Computed values

Calculations on TaAlSi in Fdd2, no. 43 with r²SCAN yield a conventional cell volume of 368.3 Å³, a number of atoms in the cell of 24 and a volume per atom of 15.35 Å³.
With r²SCAN, we obtain for ScAgIn2 in Fm-3m, no. 225 a conventional cell volume of 339.4 Å³ and a number of atoms in the cell of 16.
With r2SCAN+D3(BJ), we obtain for InGaTe3 in Cmc2_1, no. 36 a conventional cell volume of 644.4 Å³ and a number of atoms in the cell of 20.
Calculations on Hf2GaN in P6_3/mmc, no. 194 with r²SCAN yield a conventional cell volume of 123.0 Å³ and a number of atoms in the cell of 8.